Calculated properties

r²SCAN+rVV10 gives BaPdBi (P63/mmc, hexagonal) a daylight transmission at 10 nm thickness of 48 %, a spectral width of the indefinite-permittivity range of 0.36 eV and an average interband contribution to Im(ε) in the 800–2500 nm range of 11.
r2SCAN meta-GGA predicts that BaSr2Ga2Sn2 (Immm, orthorhombic) has a daylight transmission at 10 nm thickness of 25 %, a spectral width of the indefinite-permittivity range of 0.43 eV and an average interband contribution to Im(ε) in the 800–2500 nm range of 8.7.
r2SCAN meta-GGA gives Y3NS2 (Immm, orthorhombic) a daylight transmission at 10 nm thickness of 76 %, a spectral width of the indefinite-permittivity range of 0.00 eV and an average interband contribution to Im(ε) in the 800–2500 nm range of 6.9.
r2SCAN meta-GGA gives BaHf3N4 (P63/mmc, hexagonal) a daylight transmission at 10 nm thickness of 84 %, a spectral width of the indefinite-permittivity range of 0.00 eV and an average interband contribution to Im(ε) in the 800–2500 nm range of 16.